First-principles data

formula & symmetry & method & result \\
\hline
trigonal SnPd2Se3 & P-3m1 & PBEsol & unit cell volume 244.2 Å³; number of formula units Z 2 \\
La2MnSnO6 & C2/m & PET-OMat-S (machine-learned potential) & unit cell volume (Z = 2) 279.0 Å³ \\